{"formula": "HfCuGa", "sg": "P6₃/mmc", "xc": "LDA", "formation enthalpy [eV atom⁻¹]": -0.42}
{"formula": "LaAg₆Al₆", "sg": "Immm", "xc": "r²SCAN", "formation enthalpy [eV atom⁻¹]": -0.21}
{"formula": "CaPbZr₂O₆", "sg": "Imm2", "xc": "SevenNet-l3i5 (machine-learned potential)", "formation enthalpy [eV atom⁻¹]": -2.82}
{"formula": "FrLiZnS₂", "sg": "I4̄m2", "xc": "r²SCAN", "formation enthalpy [eV atom⁻¹]": -1.30}
{"formula": "stannite-type MgCu₂SnS₄", "xc": "GGA-PBEsol", "formation enthalpy [eV atom⁻¹]": -0.63}
{"formula": "Cd6SSe4Te", "sg": "C2", "xc": "LDA", "remark": "doubtful: it includes the strain energy of another functional's geometry", "formation enthalpy [eV atom⁻¹]": -0.51}
{"formula": "C₁₂H₁₇NO₄S", "sg": "P2₁", "xc": "r²SCAN+rVV10", "formation enthalpy [eV atom⁻¹]": -0.34}
{"formula": "Fe₄Co₈Si₃Ge", "sg": "Pm3̄m", "xc": "GGA-PBEsol", "formation enthalpy [eV atom⁻¹]": -0.35}
{"formula": "ordered BaIn₀.₅Ga₀.₅", "sg": "Amm2", "xc": "r²SCAN", "formation enthalpy [eV atom⁻¹]": -0.46}
{"formula": "Fe6Sn2C", "sg": "P-3m1", "xc": "r²SCAN", "formation enthalpy [eV atom⁻¹]": 0.15}
{"formula": "InGa5Sb6", "sg": "P3m1", "xc": "OFR2", "remark": "doubtful: it includes the strain energy of another functional's geometry", "formation enthalpy [eV atom⁻¹]": -0.16}
{"formula": "Ba₁₂SrAu₇", "sg": "R3̄", "xc": "r²SCAN", "formation enthalpy [eV atom⁻¹]": -0.57}
{"formula": "Sr₈CaCu₄Re₃O₂₄", "sg": "Pm3̄m", "xc": "r²SCAN+U", "formation enthalpy [eV atom⁻¹]": -2.33}
{"formula": "AlPS₂Se₂", "sg": "P1", "xc": "r²SCAN+D3(BJ)", "formation enthalpy [eV atom⁻¹]": -0.61}
{"formula": "LaCoRhSn2", "sg": "P4/nmm", "xc": "r²SCAN", "formation enthalpy [eV atom⁻¹]": -0.55}
{"formula": "LaCoAl5", "sg": "P4/mmm", "xc": "r²SCAN", "formation enthalpy [eV atom⁻¹]": -0.34}
{"formula": "C13H13BrO4S", "sg": "P-1", "xc": "r²SCAN+rVV10", "formation enthalpy [eV atom⁻¹]": -0.24}
{"formula": "YAuO2", "sg": "P63/mmc", "xc": "LDA", "formation enthalpy [eV atom⁻¹]": -2.52}
{"formula": "CaIrInGa", "sg": "C2/m", "xc": "r²SCAN", "formation enthalpy [eV atom⁻¹]": -0.61}
{"formula": "ordered Ba₀.₅Sr₂.₅Au₂", "sg": "C2/m", "xc": "r²SCAN", "formation enthalpy [eV atom⁻¹]": -0.61}
{"formula": "VNi", "sg": "Cmmm", "xc": "LDA", "formation enthalpy [eV atom⁻¹]": -0.15}
{"formula": "Pd₃Si₄", "sg": "R3̄m", "xc": "OFR2", "remark": "doubtful: it includes the strain energy of another functional's geometry", "formation enthalpy [eV atom⁻¹]": -0.31}
{"formula": "Ti₃V₂P₃", "sg": "P6₃/mcm", "xc": "r²SCAN", "formation enthalpy [eV atom⁻¹]": -1.12}
{"formula": "CsKPbO3", "sg": "Cmcm", "xc": "r²SCAN", "formation enthalpy [eV atom⁻¹]": -1.37}